According to DFT-r2SCAN, strontium platinum arsenide (SrPtAs) (space group I41md, tetragonal) has a formation energy of -1.2 eV per atom.
At the DFT-r2SCAN level, lead mercury molybdenum sulfide (PbHgMo2S4) (space group P3m1, trigonal) shows an energy above competing phases of 52 meV/atom and a states at Fermi level of 0.13 per eV per atom.
At the DFT-r2SCAN level, potassium tantalum niobium oxide (K2TaNbO6) (space group R3m, rhombohedral) (remark: without LO-TO splitting) shows a highest zone-center phonon of 914 cm⁻¹.
At the r2SCAN+rVV10 level, SrHBr (space group P4/nmm, tetragonal) shows a change of the mean refractive index with pressure of 13.32 10⁻³ per GPa, a largest stress-optic coefficient of 3.05 per TPa, a largest acousto-optic figure of merit for longitudinal sound of 9.98 10⁻¹⁵ s³/kg and a largest Brillouin figure n⁷p²/ρv of 156 10⁻⁹ m² s/kg.